r²SCAN+rVV10 shifted to the HSE06 gap run on RbNpI4 (P-1) finished: refractive index at long wavelengths = 1.91, electronic permittivity = 3.66, refractive index at 589 nm = 1.99, birefringence at long wavelengths = 0.100, birefringence at 589 nm = 0.154, Abbe number = 12
r²SCAN+U+rVV10 shifted to the HSE06 gap run on NaTl2VBr6 (R-3) finished: refractive index at long wavelengths = 2.04, electronic permittivity = 4.16, refractive index at 589 nm = 2.13, birefringence at long wavelengths = 0.008, birefringence at 589 nm = 0.002, onset of direct absorption at 1 per μm = 2.61 eV
r²SCAN shifted to the HSE06 gap run on wurtz-stannite Cu2CdSiS4 finished: refractive index at long wavelengths = 2.49, electronic permittivity = 6.19, refractive index at 589 nm = 2.64, birefringence at long wavelengths = 0.055, birefringence at 589 nm = 0.069, onset of direct absorption at 1 per μm = 2.51 eV
r²SCAN+rVV10 shifted to the HSE06 gap run on C14H16CoN6O4S2 (P-1) finished: refractive index at long wavelengths = 1.73, electronic permittivity = 3.00, refractive index at 589 nm = 1.76, birefringence at long wavelengths = 0.188, birefringence at 589 nm = 0.204, Abbe number = 33
r²SCAN+rVV10 shifted to the HSE06 gap run on Ba10N5Cl4F (R-3m) finished: refractive index at long wavelengths = 2.17, electronic permittivity = 4.72, refractive index at 589 nm = 2.36, birefringence at long wavelengths = 0.014, birefringence at 589 nm = 0.018, onset of direct absorption at 1 per μm = 2.21 eV
r²SCAN shifted to the HSE06 gap with spin–orbit coupling run on CaAgIrF6 (P-31c) finished: refractive index at long wavelengths = 1.62, electronic permittivity = 2.61, refractive index at 589 nm = 1.64, birefringence at long wavelengths = 0.035, birefringence at 589 nm = 0.036, Abbe number = 41
r²SCAN shifted to the HSE06 gap run on AgPbF4 (I4/mcm) finished: refractive index at long wavelengths = 1.89, electronic permittivity = 3.56, refractive index at 589 nm = 2.17, birefringence at long wavelengths = 0.109, birefringence at 589 nm = 0.145, onset of direct absorption at 1 per μm = 2.17 eV
r²SCAN+rVV10 shifted to the HSE06 gap run on Cd2SnCl8 (I-42m) finished: refractive index at long wavelengths = 1.75, electronic permittivity = 3.06, refractive index at 589 nm = 1.78, birefringence at long wavelengths = 0.005, birefringence at 589 nm = 0.005, Abbe number = 32